Task: estimate the r²SCAN+rVV10 result for rhombohedral TaNb2VTe8 (space group R3m).
Answer: volume of the conventional unit cell (hexagonal axes, 36 atoms) 978.1 Å³ and volume per atom 27.17 Å³

Q: What does r²SCAN+D3(BJ)-ATM give for cubic Ag2Sb (space group Fm-3m)?
A: The volume of the conventional unit cell is 274.7 Å³ and the number of atoms in the cell is 12.

Q: What does r²SCAN give for Mg3Se2S (space group Cc)?
A: The volume of the conventional unit cell is 600.7 Å³ and the number of formula units Z is 4.

Q: What does PET-OMAD-S (machine-learned potential) give for GaAl4Sb5 (space group Imm2)?
A: The volume of the conventional unit cell is 580.3 Å³ and the number of atoms in the cell is 20.

Q: What does vdW-DF-cx give for Ti4CuC2Sb (space group P-6m2)?
A: The volume of the conventional unit cell is 109.4 Å³ and the number of atoms in the cell is 8.

Q: What does MS1 give for cubic K2NaAgF6 (space group Fm-3m)?
A: The volume of the conventional unit cell is 629.4 Å³ and the number of formula units Z is 4.

Q: What does HSE06+D3 give for WO2(SO4) (space group P21/c)?
A: The volume of the conventional unit cell is 421.1 Å³ and the number of formula units Z is 4.

Q: What does LDA give for InAl3 (space group P-6m2)?
A: The volume of the conventional unit cell (4 atoms) is 73.14 Å³.

Task: estimate the r²SCAN result for tetragonal Tl2TaSBr5 (space group I4mm).
Answer: volume of the conventional unit cell (18 atoms) 557.6 Å³

Q: What does r²SCAN+U+rVV10 give for NaTl3VCl6 (space group R-3m)?
A: The volume of the conventional unit cell (hexagonal axes, 33 atoms) is 956.3 Å³.

Task: estimate the r²SCAN result for orthorhombic CsAgAuTaTe4 (space group Ama2).
Answer: volume of the conventional unit cell (Z = 4) 1172 Å³

Task: estimate the vdW-DF3-opt2 result for orthorhombic Eu3In2P4 (space group Pnnm).
Answer: volume of the conventional unit cell 437.9 Å³, number of atoms in the cell 18 and volume per atom 24.33 Å³

Q: What does r²SCAN give for orthorhombic Sc3CuO (space group Cmcm)?
A: The volume of the conventional unit cell (20 atoms) is 321.0 Å³.

Task: estimate the MACE-MPA-0 (machine-learned potential) result for PbTi4O9 (space group C2).
Answer: volume of the conventional unit cell (28 atoms) 401.9 Å³

Task: estimate the r²SCAN+U result for orthorhombic Zn3VO5 (space group Pmn2_1).
Answer: volume of the conventional unit cell (Z = 8) 942.5 Å³ and volume per atom 13.09 Å³

Q: What does PBE give for wurtzite InN (space group P63mc)?
A: The volume of the conventional unit cell is 65.30 Å³, the number of atoms in the cell is 4 and the volume per atom is 16.32 Å³.

Task: estimate the r²SCAN result for hexagonal TmCo3Be2 (space group P6/mmm).
Answer: volume of the conventional unit cell (6 atoms) 73.32 Å³ and volume per atom 12.22 Å³

Task: estimate the r²SCAN+U result for monoclinic Mn5O8 (space group C2/m).
Answer: volume of the conventional unit cell 273.3 Å³, number of atoms in the cell 26 and volume per atom 10.51 Å³

Task: estimate the SevenNet-0 (machine-learned potential) result for tetragonal LaTaO4 (space group P-4m2).
Answer: volume of the conventional unit cell 74.71 Å³ and number of atoms in the cell 6

Task: estimate the revTPSS result for orthorhombic MoGe (space group Cmcm).
Answer: volume of the conventional unit cell (Z = 4) 119.7 Å³

Task: estimate the SCAN+rVV10 result for trigonal SrPb2Te3 (space group P-3m1).
Answer: volume of the conventional unit cell (Z = 1) 211.5 Å³

Task: estimate the r²SCAN result for tetragonal ZrCuSi2 (space group P4/nmm).
Answer: volume of the conventional unit cell 123.8 Å³ and number of formula units Z 2

Q: What does r²SCAN+rVV10 give for monoclinic Cs3ScNp2S6 (space group C2/m)?
A: The volume of the conventional unit cell (Z = 2) is 689.5 Å³.

Q: What does PBE give for orthorhombic InGaAsBi (space group Pmm2)?
A: The volume of the conventional unit cell is 125.9 Å³ and the number of atoms in the cell is 4.

Q: What does GFN1-xTB (tight binding) give for trigonal Ge2Si (space group P-3m1)?
A: The volume of the conventional unit cell (6 atoms) is 141.4 Å³ and the volume per atom is 23.57 Å³.

Task: estimate the r²SCAN result for triclinic SrCoMnN2 (space group P1).
Answer: volume of the conventional unit cell 1111 Å³ and number of formula units Z 16

Q: What does r²SCAN+rVV10 give for CdGaIBr4 (space group C2/m)?
A: The volume of the conventional unit cell is 1120 Å³ and the number of formula units Z is 4.

Task: estimate the PBEsol result for orthorhombic Ti2VGe6 (space group C222).
Answer: volume of the conventional unit cell (Z = 2) 270.5 Å³

Task: estimate the r²SCAN result for tetragonal ZrLiAg (space group P4/nmm).
Answer: volume of the conventional unit cell 113.3 Å³ and number of atoms in the cell 6

Task: estimate the PBEsol result for tetragonal V2CrIr9 (space group P4/mmm).
Answer: volume of the conventional unit cell 163.1 Å³ and number of formula units Z 1

Q: What does HSE06 give for cubic Re3Ge (space group Pm-3n)?
A: The volume of the conventional unit cell is 116.1 Å³ and the number of formula units Z is 2.

Task: estimate the PBE result for tetragonal Y2Co2Hg (space group P4/mbm).
Answer: volume of the conventional unit cell (Z = 2) 198.6 Å³ and volume per atom 19.86 Å³